{"compound": "rhombohedral ZnCr3(SO4)6", "space_group": "R3, rhombohedral", "method": "r²SCAN+U", "bulk modulus [GPa]": 59}
{"compound": "Ca2Zn4Ga3Ge", "space_group": "P-4m2", "method": "DFT-r2SCAN", "mean Bader basin volume (Ca) [Å³]": 14.5, "mean Bader basin volume (Zn) [Å³]": 18.3, "mean Bader basin volume (Ga) [Å³]": 21.4, "mean Bader basin volume (Ge) [Å³]": 22.9}
{"compound": "CoZn5", "space_group": "Cm", "method": "DFT-r2SCAN", "largest spin moment within a sphere [μB]": 1.64}
{"compound": "orthorhombic InAl3AsBi3", "space_group": "Amm2, orthorhombic", "method": "DFT-r2SCAN", "lowest optical phonon at the zone centre (negative if imaginary) [cm⁻¹]": 36.93, "mean lattice thermal conductivity at 300 K [W/(m K)]": 12.38, "mean lattice thermal conductivity at 300 K with a single isotope of each element [W/(m K)]": 12.38}
{"compound": "orthorhombic Ni4B3", "method": "DFT-r2SCAN", "mean Bader basin volume (Ni) [Å³]": 9.2, "mean Bader basin volume (B) [Å³]": 6.9}
{"compound": "ZrTi3N4", "space_group": "R-3m", "method": "DFT-r2SCAN", "density [g/cm³]": 5.97, "cohesive energy [eV/atom]": 6.76, "states at Fermi level [per eV per atom]": 0.399}
{"compound": "a-Si0.55Al0.34Mg0.11O1.72", "method": "r²SCAN with HSE06's shift", "remark": "a learned potential made the glass", "calculated Tauc gap [eV]": 6.420, "refractive index at 633 nm": 1.542}
{"compound": "La2Sc3S6", "space_group": "C2/m", "method": "r²SCAN, for the best-conducting or the mean polarisation", "remark": "above a zero of ε1 at 1.84 eV that is too damped to count", "energy of the lowest plasmon for the best-conducting or the mean polarisation [eV]": 11.74}
{"compound": "tetragonal ordered CaNi2Sn0.5Ge1.5", "space_group": "P-4m2, tetragonal", "method": "DFT-r2SCAN", "width of hyperbolic range [eV]": 0.00, "mean interband ε2 from 800 to 2500 nm": 39}
{"compound": "monoclinic calcium tin selenide (Ca4SnSe5)", "space_group": "C2/m, monoclinic", "system": "electron transport", "method": "HSE06 with spin–orbit coupling", "highest power factor over relaxation time (300 K) [×10¹⁰ W/(m K² s)]": 10, "highest power factor over relaxation time (600 K) [×10¹⁰ W/(m K² s)]": 30, "highest power factor over relaxation time (900 K) [×10¹⁰ W/(m K² s)]": 54}
{"compound": "1T-SnS2", "system": "Sn self-interstitial", "method": "DD-RSH-CAM", "remark": "further charges may be stable", "transition level above valence band (+4/+3) [eV]": 0.94, "transition level below conduction band (+4/+3) [eV]": 1.86, "transition level above valence band (+3/+2) [eV]": 0.95, "transition level below conduction band (+3/+2) [eV]": 1.85, "transition level above valence band (+2/0) [eV]": 2.13, "transition level below conduction band (+2/0) [eV]": 0.67}
{"compound": "tetragonal cesium indium chloride (Cs2InCl5)", "space_group": "P4/mmm, tetragonal", "system": "-1% uniaxial strain along [100]", "method": "HSE06+BSE", "binding energy of the lowest direct exciton [eV]": 1.333, "refractive index at 589 nm with excitons": 1.794}
{"compound": "monoclinic Zr4GeTe5", "space_group": "C2/m, monoclinic", "method": "r²SCAN+rVV10", "mean Bader charge (Zr) [e]": 1.65, "mean Bader charge (Ge) [e]": -1.84, "mean Bader charge (Te) [e]": -0.95}
{"compound": "layered hexagonal MgMoN2(10-11) slab", "system": "Mo-terminated, with N beneath, from the bulk band edges", "method": "DFT-r2SCAN", "surface ionization energy [eV]": 3.67}
{"compound": "cubic ordered GaSb0.25As0.75", "space_group": "P-43m, cubic", "system": "Sb antisite on the Ga site", "method": "DD-RSH-CAM", "remark": "further charges may be stable", "transition level above valence band (+2/+1) [eV]": 0.58, "transition level below conduction band (+2/+1) [eV]": 0.33, "transition level above valence band (+1/0) [eV]": 0.80, "transition level below conduction band (+1/0) [eV]": 0.11}
{"compound": "monoclinic barium iridium germanide (Ba2IrGe2)", "space_group": "C2/m, monoclinic", "method": "DFT-r2SCAN", "calculated band gap [eV]": 0.00}
{"compound": "tetragonal Co2Sc3B2N3", "space_group": "I4/mmm, tetragonal", "method": "DFT-r2SCAN", "electrons per atom (filled shells, Co 3d)": 7.9, "band centre from the Fermi level (filled shells, Co 3d) [eV]": -2.18, "electrons per atom (filled shells, Sc 3d)": 1.5, "band centre from the Fermi level (filled shells, Sc 3d) [eV]": -3.78, "electrons per atom (filled shells, B 2p)": 2.4, "band centre from the Fermi level (filled shells, B 2p) [eV]": -4.67}
{"compound": "Ni0.67W0.17Zr0.16 metallic glass", "method": "DFT-r2SCAN", "remark": "a learned potential made the glass; some cells are partly ordered; not converged", "thermopower at 300 K [μV/K]": 0.6}
{"compound": "Cu2ZnTiTe4", "space_group": "P31", "system": "temperature: 900, bands: hse06, carriers: holes, doping: 19", "method": "AMSET without the carriers' screening of phonons (r²SCAN's bands fitted to HSE06's, with spin-orbit coupling)", "Seebeck coefficient with 10¹⁹ holes per cm³ at 900 K by AMSET [μV/K]": 470, "peak power factor with holes at 900 K by AMSET [μW/(cm K²)]": 12.6, "peak power factor with holes at 900 K by AMSET along the best axis [μW/(cm K²)]": 15.2, "ratio of the best axis's peak power factor with holes at 900 K by AMSET to the worst axis's at that doping": 2.0, "peak figure of merit with holes at 900 K for an assumed lattice": 0.85}
{"compound": "4H-Ge", "system": "substitutional As dopant, site 4f at 1/3 2/3 0.16", "observed": "Ge (Fd-3m): defect level below the conduction band 0.013 eV (for As, shallow donor), defect level below the conduction band 0.013 eV (for As, donor, substitutional)", "method": "DFT-HSE06", "transition level above valence band (+1/0) [eV]": 0.57, "transition level below conduction band (+1/0) [eV]": 0.00}
{"compound": "triclinic Cs2NaIF6", "space_group": "P-1, triclinic", "method": "DFT-r2SCAN", "energy above hull [meV/atom]": 50, "cohesive energy [eV/atom]": 3.25, "density [g/cm³]": 4.31, "formation energy with spin-orbit coupling [eV/atom]": -2.354}
{"compound": "SrMn2P2", "space_group": "I4/mmm", "method": "DFT-r2SCAN", "magnetic moment [μB per atom]": 0.00}
{"compound": "Y8PdCu2", "space_group": "C2/m", "method": "DFT-r2SCAN", "magnetisation [T]": 0.035, "spin polarisation at Fermi level [%]": -2}
{"compound": "zinc blende GaBi", "space_group": "F-43m, cubic", "method": "r²SCAN+rVV10", "bulk modulus [GPa]": 45}